DFT results

MnFeCl6 (C2/m) was studied in r²SCAN+U+rVV10, where its nearest-neighbour Fe–Cl distance equals 2.31 Å and its nearest-neighbour Mn–Cl distance equals 2.31 Å.
Bi3O2(AsO4)2 (P-1) was studied in DFT (r2SCAN), where its nearest-neighbour As–O distance equals 1.67 Å and its nearest-neighbour Bi–O distance equals 2.16 Å.
Within DFT (r2SCAN), YInSn (Cmcm) is found to have a Sn–Sn nearest-neighbor distance of 3.11 Å, an In–In nearest-neighbor distance of 3.12 Å and a nearest-neighbour Y–Sn distance of 3.14 Å.
Sr2BeReN4 (P21/m) was studied in DFT (r2SCAN), where its nearest-neighbour Be–N distance equals 1.63 Å, its nearest-neighbour Re–N distance equals 1.79 Å and its nearest-neighbour Sr–N distance equals 2.60 Å.
Within r²SCAN+rVV10, C14H16O5 (P-1) is found to have a nearest-neighbour H–O distance of 0.97 Å, a nearest-neighbour C–H distance of 1.08 Å, a nearest-neighbour C–O distance of 1.22 Å and a C–C nearest-neighbor distance of 1.38 Å.
Within r²SCAN+rVV10, AgPuCl6 (R-3) is found to have a nearest-neighbour Pu–Cl distance of 2.53 Å and a nearest-neighbour Ag–Cl distance of 2.66 Å.
SrLa4Bi5 (Immm) was studied in r²SCAN+rVV10, where its nearest-neighbour La–Bi distance equals 3.26 Å and its nearest-neighbour Sr–Bi distance equals 3.32 Å.
Within r²SCAN+rVV10, Na2CeSn3Se6 (C2/m) is found to have a nearest-neighbour Ce–Se distance of 2.85 Å, a nearest-neighbour Sn–Se distance of 2.90 Å and a nearest-neighbour Na–Se distance of 2.99 Å.